Simulation summary

* CaSc2TiO6 (R3, no. 146), evaluated at temperature T = 300 K: r²SCAN frequency below which heat is carried in 100 nm grains (50%) 98 cm-1, frequency below which heat is carried in 100 nm grains (90%) 238 cm-1
* Sr4CrTaO8 (Cmmm, no. 65), evaluated at temperature T = 300 K: r2SCAN+U frequency below which heat is carried in 100 nm grains (50%) 116 cm-1, frequency below which heat is carried in 100 nm grains (90%) 381 cm-1
* NaP2 (C2/m), at 600 K: r²SCAN frequency below which heat is carried in 100 nm grains (50%) 88 cm-1, frequency below which heat is carried in 100 nm grains (90%) 453 cm-1
* Li4TaN3 (Ibca, no. 73), evaluated at temperature T = 300 K: r²SCAN frequency below which heat is carried in 100 nm grains (50%) 77 cm-1, frequency below which heat is carried in 100 nm grains (90%) 323 cm-1
* Sc3MoO6 (R-3, no. 148), evaluated at temperature T = 300 K: r2SCAN+U frequency below which heat is carried in 100 nm grains (50%) 107 cm-1, frequency below which heat is carried in 100 nm grains (90%) 260 cm-1
* Ba2MgZrSe5 (Cmc2_1, no. 36), evaluated at temperature T = 300 K: r2SCAN+rVV10 frequency below which heat is carried in 100 nm grains (50%) 41 cm-1, frequency below which heat is carried in 100 nm grains (90%) 98 cm-1
* LaMg2TaN4 (Pmn21), at 300 K: r²SCAN frequency below which heat is carried in 100 nm grains (50%) 71 cm-1, frequency below which heat is carried in 100 nm grains (90%) 254 cm-1
* HP2-SiS2, evaluated at temperature T = 300 K: r²SCAN frequency below which heat is carried in 100 nm grains (50%) 54 cm-1, frequency below which heat is carried in 100 nm grains (90%) 197 cm-1
* YCuO3 (Pbcm, no. 57), evaluated at temperature T = 300 K: r²SCAN frequency below which heat is carried in 100 nm grains (50%) 96 cm-1, frequency below which heat is carried in 100 nm grains (90%) 247 cm-1
* CaAlSiO4F (C2/c), at 300 K: r²SCAN frequency below which heat is carried in 100 nm grains (50%) 155 cm-1, frequency below which heat is carried in 100 nm grains (90%) 428 cm-1
* NiV2O6 (C2/c, no. 15), evaluated at temperature T = 300 K: r2SCAN+U frequency below which heat is carried in 100 nm grains (50%) 89 cm-1, frequency below which heat is carried in 100 nm grains (90%) 568 cm-1
* half-Heusler LiCdAs, evaluated at temperature T = 300 K: r²SCAN frequency below which heat is carried in 100 nm grains (50%) 49 cm-1, frequency below which heat is carried in 100 nm grains (90%) 74 cm-1
* NaVSi2O6 (C2/c), at 600 K: r2SCAN+U frequency below which heat is carried in 100 nm grains (50%) 107 cm-1, frequency below which heat is carried in 100 nm grains (90%) 478 cm-1